Computed values

Fe11V2O4(PO4)7 in P1 was studied in r²SCAN+U, where its net magnetic moment equals 1.00 μB per formula unit.
Within r2SCAN meta-GGA, tetragonal LaTa$_{8}$N in I4/mmm is found to have a net magnetic moment of 0.00 μB per formula unit.
Within SCAN+rVV10, trigonal HfMn$_{3}$Zn$_{8}$ in P3m1 (remark: another spin order may be lower) is found to have a net magnetic moment of 9.75 μB per formula unit.
Sn2BiF in P-62c was studied in r²SCAN+rVV10, where its net magnetic moment equals 0.00 μB per formula unit.
Within PBEsol+U, NdAgIn3 in I4mm (remark: another spin order may be lower) is found to have a net magnetic moment of 3.09 μB per formula unit.
Within mBJ, tetragonal LiCo$_{2}$GaSe$_{4}$ in I$\bar{4}$2m is found to have a net magnetic moment of 0.00 μB per formula unit.
rhombohedral RbCd$_{4}$Bi$_{2}$As in R$\bar{3}$m was studied in r²SCAN+rVV10, where its net magnetic moment equals 0.00 μB per formula unit.
Within DFT (PBEsol), tetragonal TiNbO$_{4}$ in I$\bar{4}$m2 is found to have a net magnetic moment of 0.59 μB per formula unit.
Within r²SCAN+rVV10, rhombohedral BaTiO$_{3}$ is found to have a net magnetic moment of 0.00 μB per formula unit.
Within r2SCAN meta-GGA, cattierite (CoS$_{2}$) is found to have a net magnetic moment of 1.00 μB per formula unit.
Within mBEEF, tetragonal UPt$_{2}$Si$_{2}$ in I4/mmm is found to have a net magnetic moment of 0.00 μB per formula unit.
Within r2SCAN meta-GGA, trigonal Hf$_{3}$VMn$_{8}$ in P3m1 is found to have a net magnetic moment of 0.00 μB per formula unit.
Within DFT (PBEsol), hexagonal V$_{2}$CrB$_{6}$ in P6/mmm is found to have a net magnetic moment of 0.76 μB per formula unit.
Within r²SCAN+U, cubic CsMnBr$_{3}$ in Pm$\bar{3}$m is found to have a net magnetic moment of 0.00 μB per formula unit.
orthorhombic LuMgTiH$_{7}$ in C222$_{1}$ was studied in r²SCAN+rVV10, where its net magnetic moment equals 0.00 μB per formula unit.
monoclinic CuMnTi$_{2}$F$_{11}$ in C2/m was studied in r2SCAN meta-GGA (remark: another spin order may be lower), where its net magnetic moment equals 5.00 μB per formula unit.